DFT results

NpO₂(CO₃) in Imm2
functional: r2SCAN+rVV10
hole density-of-states effective mass: 23 mₑ
N_V (300 K): 2.8e+21 cm⁻³
energy separation to the next valence band of the same spin: 1.17 eV

MgSnF₄ in C2
functional: r2SCAN+rVV10
hole density-of-states effective mass: 3.1 mₑ
N_V (300 K): 1.3e+20 cm⁻³
valence-band separation E_v1 − E_v2: 1.34 eV

Ru7IrO16 in Immm
functional: HSE06
hole density-of-states effective mass: 0.59 mₑ
N_V (300 K): 1.1e+19 cm⁻³

Bi₂MgF₁₂ in P1̄
functional: r2SCAN+rVV10
hole density-of-states effective mass: 13 mₑ
N_V (300 K): 1.1e+21 cm⁻³
valence-band separation E_v1 − E_v2: 0.00 eV

UTe₂Br₂ in P1̄
functional: r2SCAN+rVV10
hole density-of-states effective mass: 5.5 mₑ
N_V (300 K): 3.2e+20 cm⁻³
energy separation to the next valence band of the same spin: 0.00 eV

AuPS₂ in Cm
functional: r2SCAN+rVV10
hole density-of-states effective mass: 1.5 mₑ
N_V (300 K): 4.4e+19 cm⁻³
valence-band separation E_v1 − E_v2: 0.69 eV

Y₂Te₅O₁₃ in P1̄
functional: r2SCAN+rVV10
hole density-of-states effective mass: 3.8 mₑ
N_V (300 K): 1.8e+20 cm⁻³
valence-band separation E_v1 − E_v2: 0.09 eV